First-principles data

[r²SCAN] TiNiRhCu (Pmmm): density of electronic states at ε_F = 0.21 per eV per atom
[r²SCAN] Hf3Rh2Au3 (P-62m, no. 189): density of electronic states at ε_F = 0.52 per eV per atom
[r²SCAN] BaIr2In9 (P6/mmm, no. 191): density of electronic states at ε_F = 0.16 per eV per atom
[r²SCAN] Sc2AuAl (Amm2, no. 38): density of electronic states at ε_F = 0.60 per eV per atom
[r²SCAN] Mn2GaAl (P4/mmm): density of electronic states at ε_F = 0.33 per eV per atom
[r²SCAN] CaIr2P (I4_1/amd, no. 141): density of electronic states at ε_F = 0.20 per eV per atom
[r²SCAN] Mg2Ir3Si (Cmmm, no. 65): density of electronic states at ε_F = 0.18 per eV per atom
[r²SCAN] YCu2Au4Al (R-3m): density of electronic states at ε_F = 0.36 per eV per atom